Within DFT-r2SCAN, LaRh2In4 [Pnma] is found to have a unit-cell volume of 605.9 Å³ and a number of formula units Z of 4.